Q: What does r2SCAN+rVV10 give for La2Se3 (P21/m)?
A: The vibrational free energy (50 K) is 21 meV/atom, the vibrational free energy (100 K) is 16 meV/atom, the vibrational free energy (200 K) is -10 meV/atom, the vibrational free energy (298 K) is -47 meV/atom, the vibrational free energy (600 K) is -205 meV/atom and the vibrational free energy (1000 K) is -474 meV/atom.

Task: estimate the r2SCAN+U+rVV10 result for Br6Mn2Tl (#162).
Answer: mean electron effective mass 0.61 electron masses

Task: estimate the r2SCAN result for Nb5Ru4Si4 (#87).
Answer: electrons per atom (filled shells, Nb 4d) 4.3, band centre from the Fermi level (filled shells, Nb 4d) -2.53 eV, electrons per atom (filled shells, Ru 4d) 7.3, band centre from the Fermi level (filled shells, Ru 4d) -3.22 eV, electrons per atom (filled shells, Si 3p) 2.8 and band centre from the Fermi level (filled shells, Si 3p) -3.91 eV

Task: estimate the r2SCAN result for YPd5Al4 (P4/mmm) (-0.75% uniaxial strain along [100]).
Answer: lattice constant c 16.02 Å, density 7.850 g/cm³, mean distance to the nearest neighbour 2.665 Å, shortest distance from Pd to its first shell of neighbours 2.601 Å and longest distance from Pd to its first shell of neighbours 3.119 Å